La2Ni4SbAs3 (space group No. 115); r²SCAN; Ni–As nearest-neighbor distance: 2.39 Å; Ni–Sb nearest-neighbor distance: 2.48 Å; La–Ni nearest-neighbor distance: 3.12 Å